DFT results

Crystal, Space group, Method, Result
GdI3·9H2O, Pmmn, r²SCAN+rVV10, cell volume V 783.7 Å³; number of atoms in the cell 62
orthorhombic Ag3Sn, -, PET-MAD-S 1.6 (machine-learned potential), unit cell volume (Z = 2) 150.9 Å³
LaMg2Pd, Cmcm, r²SCAN, unit cell volume 380.5 Å³; number of atoms in the cell 16; volume per atom 23.78 Å³
Ca2AuZn3 intermetallic, Cm, r²SCAN, unit cell volume (Z = 2) 250.6 Å³
Fe2Co3Al, P-3m1, r²SCAN, unit cell volume (6 atoms) 68.34 Å³
SnNi2Se2S, C2/m, GGA-PBEsol, conventional cell volume (Z = 4) 424.4 Å³
barium lanthanum oxide BaLa2O4, Pnma, r²SCAN, unit cell volume (Z = 4) 502.0 Å³
silver copper indium sulfide AgCuIn2S4, I-4, GGA-PBEsol, unit-cell volume 355.8 Å³; number of atoms in the cell 16
HfZr2Pt3Ni3Zn3, Imm2, r²SCAN, unit cell volume (Z = 2) 365.7 Å³; volume per atom 15.24 Å³
zinc-blende MgSe, F-43m, DFT-LDA, cell volume 202.5 Å³; number of formula units Z 4
copper tantalum niobium oxide Cu2TaNb3O11, C2/c, r²SCAN+U, unit cell volume 841.8 Å³; number of atoms in the cell 68
CaO6Cl2, C2/c, TM, unit-cell volume 491.2 Å³; number of atoms in the cell 36
PtCo5Al2 intermetallic, R-3m, PET-OMat-S (machine-learned potential), cell volume V (hexagonal axes) 290.6 Å³; number of atoms in the cell 24
diindium trisulfide, R-3c, r²SCAN+rVV10, "cell volume V (hexagonal axes, 30 atoms) 661.8 Å³; volume per atom 22.06 Å³"
PbSnCSe, R3m, rev-vdW-DF2, "conventional cell volume (hexagonal axes, 12 atoms) 310.6 Å³"
zinc cadmium tin oxide ZnCdSn3O8, Cm, PBEsol+D3(BJ), unit cell volume 338.5 Å³; number of formula units Z 2
titanium zinc antimonide TiZn5Sb, P4/mmm, r²SCAN, unit-cell volume 120.6 Å³; number of formula units Z 1
Ir3CdSn4 intermetallic, Pmn2_1, DFT-LDA, unit cell volume 319.2 Å³; number of atoms in the cell 16
hexagonal diamond elemental tin, P6_3/mmc, DFT-LDA, unit cell volume 134.5 Å³; number of atoms in the cell 4; volume per atom 33.62 Å³
Rh3IrZn4 intermetallic, P4/mmm, r²SCAN, volume of the conventional unit cell (8 atoms) 106.9 Å³
CaZn intermetallic, Pm-3m, GGA-PBEsol, unit cell volume (Z = 1) 47.15 Å³
yttrium indium selenide YInSe3, Pnma, r²SCAN+rVV10, unit-cell volume (Z = 4) 477.8 Å³; volume per atom 23.89 Å³
potassium zinc antimonide KZnSb, P6_3/mmc, r²SCAN+rVV10, volume of the unit cell 182.5 Å³; number of formula units Z 2; volume per atom 30.41 Å³
ZnO2, Fm-3m, GGA-PBEsol, volume of the conventional unit cell (Z = 4) 115.8 Å³
Zn4SeS3, P-43m, PET-OMat-S (machine-learned potential), volume of the unit cell (8 atoms) 168.2 Å³
Co5Ni4Be11 intermetallic, P4/mmm, r²SCAN, volume of the unit cell (20 atoms) 169.4 Å³
In2MoO6, I-42m, GGA-PBEsol, cell volume (Z = 2) 231.8 Å³; volume per atom 12.88 Å³
Pb2Ge2S3Se, R-3m, DFT-LDA, "conventional cell volume (hexagonal axes, 24 atoms) 529.8 Å³"
cadmium zinc selenide CdZnSe2, R3m, DFT-LDA, volume of the conventional unit cell (hexagonal axes) 291.6 Å³; number of formula units Z 3
indium gallium arsenide In3GaAs4, Pmm2, HISS, unit cell volume 211.5 Å³; number of formula units Z 1; volume per atom 26.44 Å³
Au3Ag2 intermetallic, I4/mmm, HSE, conventional cell volume (Z = 2) 175.6 Å³; volume per atom 17.56 Å³
K3Ac2CdO6, C2/m, r²SCAN, unit-cell volume 443.0 Å³; number of atoms in the cell 24